DFT results

When C8H8O2Se2 [P-1] is calculated with r²SCAN (remark: doubtful), the hole mass (harmonic mean over directions) is 3.897 m_e.
When orthorhombic N3 P1 V1 [Amm2] is calculated with HSE, the sizes of the largest moments within atomic spheres (V) is 0.86 μB.
When Nb3Au [P4/mmm] is calculated with r²SCAN, the width of hyperbolic range is 0.00 eV and the mean interband ε2 from 800 to 2500 nm is 49.
When tetragonal Al1 Ca2 Ge4 Pt3 [P-4m2] is calculated with r²SCAN, the quadrupole coupling size (Al) is 4.84 MHz and the highest NQR line (Al) is 1.45 MHz.
We ran r²SCAN on tetragonal Co1 Cu1 Sc2 [P4/mmm] and found that its absorption of a small sphere in water (400 to 700 nm) is 19 μm²/μm³ and its absorption of a small sphere in water (700 to 1350 nm) is 9.4 μm²/μm³.
We ran r²SCAN+U on rhombohedral Ag1 Mn2 O6 Pa1 [R3] and found that its site moments (Pa) is 0.05 μB.
When orthorhombic Gd1 P1 S1 [Pnma] is calculated with r²SCAN, the mean electron mass is 0.37 electron masses.
When rhombohedral Al4 Ga1 P1 Sb4 [R3m] is calculated with HSE, the calculated band gap is 0.78 eV.
We ran DD-RSH-CAM on S vacancy in Sr4Se3S [R-3m] (remark: further charges may be stable) and found that its transition level above valence band (+2/+1) is 1.84 eV, its transition level below conduction band (+2/+1) is 1.94 eV, its transition level above valence band (+1/0) is 2.98 eV and its transition level below conduction band (+1/0) is 0.80 eV.
We ran r²SCAN on orthorhombic Ba2 Cu1 F6 [Cmce] and found that its compliances at 0 K (S11) is 19.3 1/TPa, its compliances at 0 K (S22) is 18.7 1/TPa, its compliances at 0 K (S33) is 21.3 1/TPa, its compliances at 0 K (S12) is -7.12 1/TPa, its compliances at 0 K (S13) is -7.07 1/TPa and its compliances at 0 K (S23) is -6.79 1/TPa.
When tetragonal Ge1 Nb1 Ni1 [P4/nmm] is calculated with HSE, the highest zone-centre vibration of the computed cell is 306.8 cm⁻¹.
When the silver 3d core state in monoclinic Ag2 In2 S3 Se1 [C2] (reference: silver, in space group 225) is calculated with r²SCAN, the binding energy from the valence band top is 367.32 eV, the binding energy shift is -0.98 eV, the initial state part of the shift is -1.89 eV and the screening part of the shift is 0.91 eV.
We ran r²SCAN on matteuccite (NaHSO4·H2O) (remark: signs depend on the cell's orientation) and found that its second-harmonic coefficient (d33) is -0.37 pm/V, its second-harmonic coefficient (d12) is 0.36 pm/V, its second-harmonic coefficient (d11) is -0.34 pm/V, its second-harmonic coefficient (d32) is -0.15 pm/V, its second-harmonic coefficient (d31) is -0.06 pm/V and its second-harmonic coefficient (d13) is 0.00 pm/V.
We ran evGW0@PBEsol on the (001) tetragonal H2 Pd1 Rb2 surface [I4/mmm] (6.3-Å-thick slab) (remark: doubtful) and found that its calculated band gap is 2.47 eV.
When CuAgZnSiSTe3 [P1] (-0.8% biaxial strain in the (001) plane) is calculated with HSE, the lowest optical phonon at the zone centre (negative if imaginary) is 47.07 cm⁻¹.
We ran r²SCAN on rhombohedral C2 Ti2 Zr1 [R-3m] and found that its nearest neighbours (Ti–C) is 2.11 Å and its nearest neighbours (Zr–C) is 2.35 Å.